orthorhombic FrTlInCl3 (#65) by DFT-PBEsol → unit-cell volume (24 atoms) 859.8 Å³, volume per atom 35.82 Å³
monoclinic ZrTcO4 (#13) by DFT-r2SCAN → unit cell volume 141.2 Å³, number of atoms in the cell 12, volume per atom 11.77 Å³
rhombohedral LuGa2AlO6 (#148) by DFT (LDA) → unit-cell volume (hexagonal axes) 315.3 Å³, number of formula units Z 3
monoclinic Ba3WO6 (#14) by DFT-HSE06 → volume of the conventional unit cell 337.4 Å³, number of atoms in the cell 20
trigonal NbSiC2 (#156) by DFT-PBE → unit cell volume 98.78 Å³, number of formula units Z 2
trigonal Cd3SSe2 (#156) by DFT-PBEsol → cell volume (Z = 2) 322.1 Å³
defect chalcopyrite ZnGa2S4 by LAK → cell volume 304.4 Å³, number of atoms in the cell 14
monoclinic BaAs2P (#12) by DFT-r2SCAN → volume of the unit cell (Z = 4) 435.2 Å³, volume per atom 27.20 Å³
orthorhombic InB3N2P2 (#25) by r2SCAN+rVV10 → volume of the conventional unit cell (8 atoms) 113.0 Å³, volume per atom 14.12 Å³
tetragonal SrTc2As2 (#139) by r2SCAN+rVV10 → unit-cell volume (Z = 2) 203.1 Å³
SrMg2Bi2 (P-3m1) by DFT (LDA) → unit cell volume (5 atoms) 152.0 Å³, volume per atom 30.40 Å³
orthorhombic KLaBi (#44) by DFT-PBE → unit cell volume (12 atoms) 465.7 Å³, volume per atom 38.81 Å³
monoclinic ordered In0.25Ga0.25Al0.5P (#6) by PET-MAD-S 1.6 (machine-learned potential) → unit-cell volume 173.6 Å³, number of atoms in the cell 8
tetragonal Zr3NbN4 (#123) by MACE-MPA-0 (machine-learned potential) → unit cell volume 95.63 Å³, number of formula units Z 1
AlSi2O5(OH) (P1) by r2SCAN+D4 → unit cell volume (10 atoms) 119.7 Å³
tetragonal ScZrZn2 (#123) by DFT-r2SCAN → unit-cell volume 73.46 Å³, number of formula units Z 1
orthorhombic LiRuGe (#62) by DFT-r2SCAN → volume of the conventional unit cell 171.6 Å³, number of formula units Z 4
cubic AgPb3 (#221) by PET-MAD-S 1.6 (machine-learned potential) → cell volume V (Z = 1) 111.9 Å³, volume per atom 27.98 Å³
cubic Be3CdS4 (#215) by PET-OMat-S (machine-learned potential) → cell volume (Z = 1) 136.9 Å³
cubic Ba2BiTaO6 by PET-MAD-S 1.6+D3(BJ) (machine-learned potential) → conventional cell volume (Z = 4) 629.8 Å³
tetragonal IrCo8 (#139) by MACE-MPA-0 (machine-learned potential) → cell volume 205.9 Å³, number of formula units Z 2
trigonal NaCuMgTe2 (#156) by r2SCAN+rVV10 → volume of the conventional unit cell 133.8 Å³, number of formula units Z 1
cubic CoFe (#221) by LAK → volume of the unit cell 24.14 Å³, number of formula units Z 1, volume per atom 12.07 Å³
cubic LaYIr4 (#216) by DFT-PBEsol → cell volume V 434.2 Å³, number of atoms in the cell 24, volume per atom 18.09 Å³
trigonal In2V2Te5 (#156) by r2SCAN+rVV10 → cell volume 261.4 Å³, number of formula units Z 1
triclinic C36H30O6 (#2) by r2SCAN+D3(BJ) (remark: doubtful: the cell isn't fully relaxed) → unit cell volume 664.6 Å³, number of atoms in the cell 72
trigonal KNa2Sb (#164) by HSEsol → unit-cell volume (Z = 2) 259.9 Å³
Na2ZnSn5 (I-42d) by DFT-PBE → unit-cell volume 942.4 Å³, number of formula units Z 4
CsNb2HO5 (I41md) by PBE0 → conventional cell volume 571.0 Å³, number of formula units Z 4
Heusler Mn2VGa by revPBE+D3 → unit cell volume (Z = 4) 188.5 Å³, volume per atom 11.78 Å³
tetragonal LiLu2AgTe4 (#81) by r2SCAN+rVV10 → unit-cell volume (Z = 1) 226.0 Å³
tetragonal PdCuGa2 (#123) by DFT-HSE06 → volume of the conventional unit cell 56.67 Å³, number of formula units Z 1